Calculated properties

Crystal & Space group & Functional & Result \\
\hline
Cd$_3$SeO$_6$ & R3, #146 & r2SCAN & volume of the conventional unit cell (hexagonal axes) 359.4 Å³; number of atoms in the cell 30 \\
double perovskite ReSr$_2$LiO$_6$ & Fm$\bar{3}$m, #225 & r2SCAN & unit cell volume (40 atoms) 483.3 Å³ \\
Na$_3$PS$_4$ & I$\bar{4}$3m, #217 & r2SCAN & unit cell volume 339.0 Å³; number of formula units Z 2; volume per atom 21.19 Å³ \\
EuMg2Sb2 & No. 164 & LDA & volume of the unit cell (5 atoms) 136.4 Å³; volume per atom 27.29 Å³ \\
ordered Hf$_{0.5}$Ti$_{0.5}$O$_2$ & Pnc2, #30 & r2SCAN & unit cell volume (12 atoms) 135.2 Å³ \\
AuS$_2$ & Pa$\bar{3}$, #205 & r2SCAN & unit cell volume (12 atoms) 235.6 Å³ \\
Al$_5$Ti & C2/m, #12 & EAM (force field) & volume of the unit cell (12 atoms) 203.8 Å³ \\
AlCoLiNaO$_4$ & Cm, #8 & PET-OMat-S+D3(BJ) (machine-learned potential) & volume of the unit cell 139.7 Å³; number of formula units Z 2; volume per atom 8.732 Å³ \\
Cd2V2O7 & P-31m & r2SCAN+U & volume of the unit cell (11 atoms) 182.6 Å³ \\
Sn$_8$Zn$_4$Cd$_3$WSb$_{16}$ & I$\bar{4}$, #82 & r2SCAN+rVV10 & unit cell volume (64 atoms) 2077 Å³ \\
Si$_5$GeP$_6$ & Cm, #8 & HSE06+D3(BJ) & volume of the conventional unit cell (24 atoms) 466.2 Å³ \\
Gd$_3$Si$_5$ & P$\bar{6}$2m, #189 & PBE & unit cell volume (Z = 1) 162.7 Å³ \\
K$_4$HF$_3$ & P4/mmm, #123 & SevenNet-0 (machine-learned potential) & conventional cell volume (8 atoms) 166.3 Å³ \\
ScAgGe & P-62m & SevenNet-l3i5 (machine-learned potential) & volume of the unit cell (9 atoms) 170.0 Å³ \\
AgNi$_2$Pd$_3$V$_6$ & C2/m, #12 & r2SCAN & cell volume 319.6 Å³; number of formula units Z 2; volume per atom 13.32 Å³ \\
SnTa$_3$ & Fm$\bar{3}$m, #225 & r2SCAN & conventional cell volume 297.1 Å³; number of atoms in the cell 16; volume per atom 18.57 Å³ \\